Simulation summary

Compound	Symmetry	Case	Functional	Remark	Result
L12 Mn₃Ge	-	-2% biaxial strain in the (001) plane	DFT (r2SCAN)	-	lowest zone-centre optic mode frequency (negative when imaginary) 180.1 cm^-1
Na6HgCl8	Fm-3m	-	r2SCAN shifted to the HSE06 gap	-	n∞ 1.66; clamped-ion dielectric permittivity ε(∞) 2.76; n(589 nm) 1.69; V-number 34; threshold energy for direct absorption of 1 per micrometer 4.68 eV; theoretical energy difference ΔE (absorption onset minus band gap) 0.68 eV
CrTeI	Pmmn, orthorhombic	-	r2SCAN+rVV10	-	plasma frequency 1.19 eV; root mean square (RMS) electron velocity on the Fermi surface 3.15 ×10⁵ m/s; λ × ρ0 133 ×10⁻¹⁶ Ω m²; plasma frequency along the direction where it is lowest 0.37 eV; maximum plasma energy ħω_p 1.82 eV; ρλ along the most favorable axis 60.2 ×10⁻¹⁶ Ω m²
Mg₅Ni	Pmma, orthorhombic	-	DFT (r2SCAN)	-	ρλ product along the least favorable axis 15.1 ×10⁻¹⁶ Ω m²
TiPd7	Fm-3m	at 3 GPa	SevenNet-l3i5 (machine-learned potential)	-	longitudinal acoustic velocity (polycrystalline average) 5.173 km/s; vt (polycrystal) 2.395 km/s; Debye temperature from elastic constants 324.7 K
Ba₈Al₁₀O₅(BO₃)₁₂	P1̄, triclinic	substitutional magnesium impurity at the aluminum site, site 2i at 0.4 0.37 0.19	r2SCAN with HSE06 band edges	further charges may be stable	ZPL energy for electron capture by the 0 charge state 4.44 eV; reorganization energy for electron capture by the q = 0 defect 1.67 eV; average phonon energy ⟨ħω⟩ for electron trapping at a defect of charge 0 82 meV; lower bound on the HR factor for electron capture at charge 0 20.2; classical barrier for electron capture by multiphonon emission at a center of charge 0 1.15 eV; photoluminescence peak energy for radiative recombination of a conduction-band electron with the defect in charge state 0 2.77 eV
Mo2TeS3	P3m1	-	r2SCAN+rVV10	-	average Bader volume of Mo 13.3 Å3; average Bader volume of Te 26.5 Å3; average Bader volume of S 21.7 Å3
InGa₄BP₆	P3m1, trigonal	-	DFT-PBEsol	-	elastic stiffness coefficient c33 194.8 GPa; elastic stiffness coefficient c44 44.55 GPa; VRH Poisson's ratio 0.261; empirically estimated Vickers hardness 7.441 GPa; longitudinal acoustic velocity (polycrystalline average) 6.029 km/s; vt (polycrystal) 3.429 km/s
ScPaS₃	Cmcm, orthorhombic	-	DFT (r2SCAN)	-	formation energy relative to the convex hull 0.0 meV atom⁻¹; E_coh per atom 5.91 eV/atom; density 5.89 g/cc; formation energy with SOC -2.052 eV/atom
DyBi₂O₄Br	P4/mmm, tetragonal	-	DFT (r2SCAN)	without LO-TO splitting	ω_max(Γ) 547 cm^-1
R3̄ CaSnF₆(011̄2)/I4₁/amd TiO₂(101) stack	-	-	r2SCAN+rVV10 with HSE06 band edges	-	VBO (CaSnF₆ − TiO₂) -2.54 eV; CBO (CaSnF₆ − TiO₂) 1.84 eV
Cu₃(AsO₄)₂	P1̄, triclinic	at 600 K	DFT (r2SCAN)	-	κL,a 3.8 W m-1 K-1; b-axis lattice thermal conductivity 2.0 W m-1 K-1; κph ∥ c 3.5 W m-1 K-1